crystal	symmetry	functional	result
Y3Cu2Ga7	R-3m	r²SCAN	energy above hull 85 meV/atom; cohesive energy 3.88 eV/atom; states at Fermi level 0.30 per eV per atom; unenhanced Sommerfeld coefficient 8.4 mJ/(mol K²); density 6.89 g/cm³
BaNiIn2	Cmcm, orthorhombic	r²SCAN	energy above hull 93 meV/atom; cohesive energy 3.27 eV/atom; states at Fermi level 0.53 per eV per atom; unenhanced Sommerfeld coefficient 4.96 mJ/(mol K²); density 6.82 g/cm³
β-zirconium chloronitride (ZrNCl)	-	r2SCAN+rVV10	isochoric heat capacity (50 K) 8.4 J/(mol K); isochoric heat capacity (100 K) 27.9 J/(mol K); isochoric heat capacity (200 K) 49.5 J/(mol K); isochoric heat capacity (298 K) 59.7 J/(mol K); isochoric heat capacity (600 K) 70.2 J/(mol K); isochoric heat capacity (1000 K) 73.2 J/(mol K)
VPtGa	P2_1/m, monoclinic	r²SCAN	energy above hull 59 meV/atom; cohesive energy 4.97 eV/atom; states at Fermi level 0.44 per eV per atom; unenhanced Sommerfeld coefficient 3.12 mJ/(mol K²); density 11.97 g/cm³; formation energy with spin-orbit coupling -0.555 eV/atom
Y2PtSe	R-3m, rhombohedral	r²SCAN	energy above hull 65 meV/atom; cohesive energy 5.76 eV/atom; states at Fermi level 0.71 per eV per atom; unenhanced Sommerfeld coefficient 6.68 mJ/(mol K²); density 7.65 g/cm³; formation energy with spin-orbit coupling -1.637 eV/atom
Ni15AlGe4	P4/mmm, tetragonal	r²SCAN	energy above hull 0.0 meV/atom; cohesive energy 4.73 eV/atom; states at Fermi level 0.53 per eV per atom; unenhanced Sommerfeld coefficient 25.0 mJ/(mol K²); density 9.03 g/cm³
In2TeS4	I4/m, tetragonal	r2SCAN, harmonic	ratio of the lowest phonon gap's upper edge to its lower (1 if there is no gap) by r2SCAN 1.13; zero-point energy by r2SCAN 33.4 meV per atom; vibrational entropy at 298 K by r2SCAN 245.0 J/(mol K)
Li3Hg2Tl	P4/mmm, tetragonal	r²SCAN	energy above hull 0.0 meV/atom; cohesive energy 1.63 eV/atom; states at Fermi level 0.29 per eV per atom; unenhanced Sommerfeld coefficient 4.14 mJ/(mol K²); density 9.24 g/cm³; formation energy with spin-orbit coupling -0.372 eV/atom
TiNb4V	P-1, triclinic	r²SCAN	energy above hull 69 meV/atom; cohesive energy 5.79 eV/atom; states at Fermi level 1.32 per eV per atom; unenhanced Sommerfeld coefficient 18.66 mJ/(mol K²); density 7.53 g/cm³
Ce3Br7Cl	P3m1	r2SCAN+rVV10	energy above hull 99 meV/atom; cohesive energy 4.36 eV/atom; states at Fermi level 1.16 per eV per atom; unenhanced Sommerfeld coefficient 30.1 mJ/(mol K²); density 4.10 g/cm³
Co3RuNi4Si4	Pm	PBEsol+DMFT	electronic heat capacity coefficient γ 39.14 mJ/(mol K²)
Mg2RuIn	Imm2, orthorhombic	PBEsol+DMFT	electronic heat capacity coefficient γ 3.636 mJ/(mol K²)